r²SCAN run on Al₃CaZn₂ [P6/mmm] finished: average Ca Bader charge = 1.37 e, average Zn Bader charge = -1.19 e, average Al Bader charge = 0.34 e
r2SCAN+rVV10 run on C₁₇H₁₇BrO₃ [P-1] finished: average C Bader charge = 0.17 e, average H Bader charge = 0.04 e, average O Bader charge = -1.21 e, average Br Bader charge = -0.09 e
r2SCAN+rVV10 run on MnSe₃Sn [P2₁/m] finished: average Mn Bader charge = 1.16 e, average Sn Bader charge = 1.20 e, average Se Bader charge = -0.79 e
r²SCAN run on AlCrMgS₄ [Imma] finished: average Mg Bader charge = 1.67 e, average Al Bader charge = 2.37 e, average Cr Bader charge = 1.44 e, average S Bader charge = -1.37 e
r²SCAN run on CuPt₆Rh [P4/mmm] finished: average Rh Bader charge = 0.34 e, average Pt Bader charge = -0.14 e, average Cu Bader charge = 0.48 e
r²SCAN run on RhRuSi₂Sr₂ [P-4m2] finished: average Sr Bader charge = 1.24 e, average Ru Bader charge = -1.03 e, average Rh Bader charge = -1.11 e, average Si Bader charge = -0.17 e
r²SCAN run on Sm3MnGaS7 [P63] finished: average Sm Bader charge = 1.98 e, average Mn Bader charge = 1.21 e, average Ga Bader charge = 1.32 e, average S Bader charge = -1.21 e
r²SCAN run on Au5GaSb [P4/mmm] finished: average Au Bader charge = -0.27 e, average Ga Bader charge = 0.71 e, average Sb Bader charge = 0.62 e
r²SCAN run on NiTiZn₃ [Pm-3m] finished: average Ti Bader charge = 1.31 e, average Ni Bader charge = -0.60 e, average Zn Bader charge = -0.23 e
r²SCAN run on Cu₁₁Ga₃ [Amm2] finished: average Cu Bader charge = -0.07 e, average Ga Bader charge = 0.24 e
r²SCAN run on Rh₂SnV [I4/mmm] finished: average Rh Bader charge = -0.83 e, average V Bader charge = 1.14 e, average Sn Bader charge = 0.51 e
r²SCAN run on Mg2Se3O8 [C2/c] finished: average Mg Bader charge = 1.78 e, average Se Bader charge = 2.09 e, average O Bader charge = -1.23 e
r²SCAN run on CaGaIn₂ [P4/mmm] finished: average Ca Bader charge = 1.29 e, average In Bader charge = -0.36 e, average Ga Bader charge = -0.57 e
r²SCAN run on Ca₂PdSi [Amm2] finished: average Ca Bader charge = 1.36 e, average Pd Bader charge = -1.68 e, average Si Bader charge = -1.04 e
r2SCAN+rVV10 run on AlCl₅Hg [P-1] finished: average Hg Bader charge = 0.97 e, average Al Bader charge = 2.46 e, average Cl Bader charge = -0.69 e
r²SCAN run on Cu₂InS₄Zn [I-42m] finished: average Cu Bader charge = 0.61 e, average Zn Bader charge = 0.94 e, average In Bader charge = 1.32 e, average S Bader charge = -0.87 e
r²SCAN run on Ho2FeC4 [Ibam] finished: average Ho Bader charge = 1.83 e, average Fe Bader charge = 0.62 e, average C Bader charge = -1.07 e
r2SCAN+rVV10 run on Ca4BiAsI2 [P2/m] finished: average Ca Bader charge = 1.44 e, average Bi Bader charge = -1.94 e, average As Bader charge = -2.05 e, average I Bader charge = -0.88 e
r²SCAN run on AlGe₂Ni₈ [C2/m] finished: average Ni Bader charge = -0.29 e, average Al Bader charge = 1.95 e, average Ge Bader charge = 0.17 e
r2SCAN+rVV10 run on Sb₂Se [C2/m] finished: average Sb Bader charge = 0.31 e, average Se Bader charge = -0.62 e
r²SCAN run on Mg₃MnNi₂ [Fd-3m] finished: average Mg Bader charge = 1.41 e, average Mn Bader charge = -0.10 e, average Ni Bader charge = -2.06 e
r²SCAN run on Sc4PdGe3 [Pmm2] finished: average Sc Bader charge = 1.53 e, average Pd Bader charge = -1.71 e, average Ge Bader charge = -1.47 e
r²SCAN run on GeRh₄Si₃ [Pm] finished: average Rh Bader charge = -0.69 e, average Ge Bader charge = 0.39 e, average Si Bader charge = 0.79 e
r²SCAN run on BaCu₂S₂ [I4₁/amd] finished: average Ba Bader charge = 1.49 e, average Cu Bader charge = 0.36 e, average S Bader charge = -1.10 e
r²SCAN run on Sc2RuIrGa4 [Amm2] finished: average Sc Bader charge = 1.62 e, average Ru Bader charge = -1.28 e, average Ir Bader charge = -1.71 e, average Ga Bader charge = -0.06 e
r²SCAN run on Co₂Hf₃Ir [P4/mmm] finished: average Hf Bader charge = 1.50 e, average Co Bader charge = -1.30 e, average Ir Bader charge = -1.90 e
r2SCAN+U run on AgMoF6 [P-1] finished: average Ag Bader charge = 0.89 e, average Mo Bader charge = 2.98 e, average F Bader charge = -0.65 e
r²SCAN run on La₅Mg₂Ru₃ [I2₁3] finished: average La Bader charge = 1.01 e, average Mg Bader charge = 1.18 e, average Ru Bader charge = -2.46 e
r2SCAN+U run on MgNi₂O₈P₂ [C2/c] finished: average Mg Bader charge = 1.79 e, average Ni Bader charge = 1.40 e, average P Bader charge = 3.88 e, average O Bader charge = -1.54 e
r²SCAN run on Ag₁₄Se₉Sn₂ [P-1] finished: average Ag Bader charge = 0.28 e, average Sn Bader charge = 0.87 e, average Se Bader charge = -0.63 e
r²SCAN run on FNaNb₂O₆Sr [I-4m2] finished: average Na Bader charge = 0.90 e, average Sr Bader charge = 1.68 e, average Nb Bader charge = 2.84 e, average O Bader charge = -1.23 e, average F Bader charge = -0.86 e
r2SCAN+rVV10 run on AlCCl₄CuO [P-1] finished: average Cu Bader charge = 0.74 e, average Al Bader charge = 2.46 e, average C Bader charge = 1.09 e, average O Bader charge = -1.17 e, average Cl Bader charge = -0.78 e